{"compound": "CoGa₃B₄O₁₂", "space_group": "R32", "system": "(101̄1) surface", "method": "DFT (r2SCAN)", "Ead of NH₃ on a metal(loid) cation [eV]": -2.12}